[CHGNet 0.3.0 (machine-learned potential)] silver (#225): volume of the unit cell = 71.94 Å³, number of atoms in the cell = 4
[MACE-MPA-0 (machine-learned potential)] ZrSiGe2 (Pmm2): volume of the unit cell = 79.13 Å³, number of formula units Z = 1
[GFN1-xTB (tight binding)] Ge₇C (#215): volume of the unit cell (8 atoms) = 170.1 Å³, volume per atom = 21.26 Å³
[r²SCAN+U] LiNi₂O₄ (#10): volume of the unit cell = 66.15 Å³, number of atoms in the cell = 7, volume per atom = 9.450 Å³
[DFT-PBEsol] Au₃AgCu₂ (#123): volume of the unit cell = 90.36 Å³, number of atoms in the cell = 6
[DFT-PBEsol] Ti₄ZrC₄ (#87): volume of the unit cell (18 atoms) = 209.8 Å³
[DFT-r2SCAN] Gd₂ReO₅ (#85): volume of the unit cell = 420.2 Å³, number of formula units Z = 4
[DFT (LDA)] Zn₂Ge (#225): volume of the unit cell = 201.3 Å³, number of formula units Z = 4
[LAK] CuAlSnSe4 (I-4): volume of the unit cell (14 atoms) = 368.9 Å³
[r²SCAN+U+rVV10] Ni₃(HNO₃)₂(NO₃)₆ (#14): volume of the unit cell (74 atoms) = 812.5 Å³
[CHGNet 0.3.0 (machine-learned potential)] ErRu2Si2 (I4/mmm): volume of the unit cell (Z = 2) = 165.3 Å³
[r²SCAN+rVV10] SnO2 (Pnma): volume of the unit cell (Z = 8) = 299.3 Å³, volume per atom = 12.47 Å³
[DFT-r2SCAN] AgHg2AlTe4 (I-42m): volume of the unit cell (Z = 2) = 528.7 Å³, volume per atom = 33.04 Å³
[DFT-r2SCAN] Ca2Mg2Al15 (R-3m): volume of the unit cell (hexagonal axes, 57 atoms) = 1073 Å³, volume per atom = 18.83 Å³
[DFT-PBEsol] YAl₂GaO₆ (#146): volume of the unit cell (hexagonal axes, 30 atoms) = 300.2 Å³
[DFT-PBEsol] Hf10ZrTiSn4Ge2 (Imm2): volume of the unit cell = 737.4 Å³, number of atoms in the cell = 36, volume per atom = 20.48 Å³
[r²SCAN+SOC] Cu₃AuAl₄ (#123): volume of the unit cell (Z = 1) = 109.8 Å³
[r²SCAN+D4] Fe₂Ge₃ (#116): volume of the unit cell = 276.4 Å³, number of formula units Z = 4
[PET-MAD-S 1.6 (machine-learned potential)] LaInSi2 (P-3m1): volume of the unit cell = 191.9 Å³, number of formula units Z = 2
[DFT-r2SCAN] silver iodide (#225): volume of the unit cell = 230.0 Å³, number of atoms in the cell = 8
[DFT-r2SCAN] MoRu₂ (#194): volume of the unit cell (Z = 2) = 85.12 Å³
[DFT-r2SCAN] Pb2SiC (P3m1): volume of the unit cell = 170.8 Å³, number of formula units Z = 2
[DFT-r2SCAN] BaSrB2Se5 (P1): volume of the unit cell = 275.4 Å³, number of formula units Z = 1, volume per atom = 30.60 Å³
[DFT-PBEsol] Ir3Pt2Ni (P-1): volume of the unit cell = 83.07 Å³, number of formula units Z = 1